* K2LiCuSi4 (Ama2): r2SCAN meta-GGA unit-cell volume 840.3 Å³, number of atoms in the cell 32
* K$_6$Ta$_4$O$_{13}$ (P4/mmm): HSE06 hybrid DFT unit-cell volume (Z = 1) 333.3 Å³
* CsCdInTe3 (C2/c): DFT (PBEsol) unit cell volume 3804 Å³, number of atoms in the cell 96
* B$_4$Sb$_3$As (P$\bar{4}$3m): DFT (PBE) cell volume V 138.0 Å³, number of atoms in the cell 8, volume per atom 17.25 Å³
* HfZr2O (Pnna): r2SCAN meta-GGA unit cell volume (Z = 4) 284.8 Å³
* NiCu$_3$Al$_3$ (R3m): DFT (PBEsol) unit-cell volume (hexagonal axes, Z = 3) 265.8 Å³, volume per atom 12.66 Å³
* Hf2SSeTe2 (Imm2): r2SCAN meta-GGA unit cell volume 346.9 Å³, number of formula units Z 2
* ZnHgSTe (P3m1): DFT-LDA unit-cell volume (4 atoms) 102.9 Å³
* In$_5$N$_2$Sb$_3$ (Cm): r2SCAN meta-GGA volume of the unit cell 512.7 Å³, number of atoms in the cell 20
* BeHgZn3S5 (R3m): DFT (PBEsol) cell volume V (hexagonal axes, 30 atoms) 578.9 Å³
* GeGaInTe$_4$ (I$\bar{4}$m2): DFT-LDA cell volume 394.7 Å³, number of formula units Z 2
* K3Ba6SbAs2O3 (C2/m): r2SCAN meta-GGA unit cell volume (30 atoms) 883.2 Å³, volume per atom 29.44 Å³
* VCrP$_8$ (C2): AM05 conventional cell volume (20 atoms) 298.7 Å³
* In5AsSb4 (I-4): optPBE-vdW unit cell volume (20 atoms) 709.3 Å³, volume per atom 35.47 Å³
* MoWO$_6$ (P4mm): WC volume of the unit cell 111.5 Å³, number of formula units Z 1
* CuPS$_3$ (P4$_2$/mnm): SevenNet-l3i5 (machine-learned potential) unit cell volume (Z = 4) 440.0 Å³
* Ba$_3$Er$_2$O$_5$I$_2$ (I4/mmm): r2SCAN meta-GGA unit cell volume (24 atoms) 557.5 Å³
* TlAlNP (R3m): PET-OMAD-S (machine-learned potential) cell volume (hexagonal axes, Z = 3) 205.7 Å³
* RuRhNi$_2$Cu$_8$ (I4/mmm): DFT (PBEsol) unit-cell volume 277.9 Å³, number of atoms in the cell 24
* CaMn$_2$PAs (P3m1): DFT-LDA unit-cell volume 81.84 Å³, number of atoms in the cell 5, volume per atom 16.37 Å³
* AlB2-type titanium diboride: r2SCAN meta-GGA cell volume (Z = 1) 25.60 Å³
* D022 niobium trialuminide (I4/mmm): MACE-MPA-0 (machine-learned potential) cell volume V (Z = 2) 123.8 Å³, volume per atom 15.47 Å³
* MgScWO$_4$ (Imma): HISS unit cell volume (Z = 4) 313.7 Å³, volume per atom 11.21 Å³
* MnFeIrGe (Pmn2$_1$): r2SCAN meta-GGA cell volume (8 atoms) 106.1 Å³, volume per atom 13.26 Å³